Crystal & Space group & Method & Result \\
\hline
BAl2InN3P & Amm2, no. 38 & PBEsol & unit-cell volume (16 atoms) 195.7 Å³ \\
Tl2Ni2O7 & Imma & r2SCAN+U & unit-cell volume (Z = 4) 468.2 Å³ \\
1T-HfSe2 & P-3m1 & MACE-MPA-0+D3(BJ) (machine-learned potential) & unit-cell volume (3 atoms) 71.74 Å³ \\
Mg3SnI4 & P21/m, no. 11 & r2SCAN+rVV10 & unit-cell volume 612.0 Å³; number of atoms in the cell 16 \\
BaV2O6·H2O & P212121, no. 19 & PBE+U & unit-cell volume (Z = 4) 697.9 Å³; volume per atom 14.54 Å³ \\
AgS2 & Pa-3, no. 205 & PBEsol & unit-cell volume (12 atoms) 227.3 Å³; volume per atom 18.94 Å³ \\
Ge2C3 & R-3m, no. 166 & PBEsol & unit-cell volume (hexagonal axes) 308.3 Å³; number of atoms in the cell 30; volume per atom 10.28 Å³ \\
Sn2GeSi & R3m & GFN1-xTB (tight binding) & unit-cell volume (hexagonal axes) 333.2 Å³; number of atoms in the cell 12 \\
Cs2BrCl5 & P21/m & r2SCAN+rVV10 & unit-cell volume (16 atoms) 533.3 Å³ \\
Mg3Pt2Au & P4/mmm, no. 123 & r2SCAN & unit-cell volume (Z = 1) 96.67 Å³ \\
HfZrIn6 & I4mm, no. 107 & PBEsol & unit-cell volume 345.7 Å³; number of formula units Z 2 \\
HfPtSn & F-43m, no. 216 & AM05 & unit-cell volume (Z = 4) 250.0 Å³; volume per atom 20.83 Å³ \\
KBiF4 & P21, no. 4 & PBE0 & unit-cell volume 202.0 Å³; number of atoms in the cell 12 \\
NpAuPb & F-43m, no. 216 & PBE & unit-cell volume 335.8 Å³; number of formula units Z 4 \\
GeSn3O4 & Amm2, no. 38 & r2SCAN+rVV10 & unit-cell volume 261.8 Å³; number of formula units Z 2 \\
chalcopyrite ZnGeP2 & - & r2SCAN & unit-cell volume (Z = 4) 318.4 Å³; volume per atom 19.90 Å³ \\
HfAg4Au4 & Cm, no. 8 & r2SCAN & unit-cell volume (18 atoms) 321.7 Å³ \\
LiBa4Ge2ON5 & P-1, no. 2 & r2SCAN & unit-cell volume 476.3 Å³; number of atoms in the cell 26 \\
LiTiTe2 & P-3m1, no. 164 & MACE-MPA-0 (machine-learned potential) & unit-cell volume (Z = 1) 94.57 Å³; volume per atom 23.64 Å³ \\
CoAl2O4 & Pnma, no. 62 & r2SCAN+U+rVV10 & unit-cell volume 276.9 Å³; number of formula units Z 4; volume per atom 9.890 Å³ \\
Ag2Mn3O8 & C2/m & PBE & unit-cell volume (Z = 2) 302.4 Å³; volume per atom 11.63 Å³ \\
CsRbSn2Br6 & P4/mmm, no. 123 & PBE & unit-cell volume 409.9 Å³; number of formula units Z 1; volume per atom 40.99 Å³ \\
Zr3VSb2As2 & P-6m2, no. 187 & PBEsol & unit-cell volume (16 atoms) 328.5 Å³ \\
HfSnSe4 & P-1, no. 2 & HSE06+D3(BJ) & unit-cell volume (Z = 1) 148.6 Å³; volume per atom 24.77 Å³ \\
Mg2HfSiO6 & R3, no. 146 & SevenNet-0+D3(BJ) (machine-learned potential) & unit-cell volume (hexagonal axes) 301.6 Å³; number of atoms in the cell 30 \\
GeSnC2 & R3m, no. 160 & RPBE & unit-cell volume (hexagonal axes) 185.3 Å³; number of atoms in the cell 12 \\
Cs2AuCl & Fm-3m, no. 225 & PET-OMat-S (machine-learned potential) & unit-cell volume (16 atoms) 640.8 Å³; volume per atom 40.05 Å³ \\
V3As4O15 & P1, no. 1 & r2SCAN+U & unit-cell volume (22 atoms) 304.7 Å³; volume per atom 13.85 Å³ \\
BaOs2As2 & I4/mmm & LDA & unit-cell volume (10 atoms) 204.8 Å³ \\
YPtMg & P-62m & r2SCAN & unit-cell volume 190.9 Å³; number of formula units Z 3 \\
ZrNi2Be3 & P6/mmm, no. 191 & r2SCAN & unit-cell volume (6 atoms) 67.14 Å³; volume per atom 11.19 Å³ \\
KAuCl4 & P21/c, no. 14 & PET-OMAD-S+D3(BJ) (machine-learned potential) & unit-cell volume (24 atoms) 609.0 Å³ \\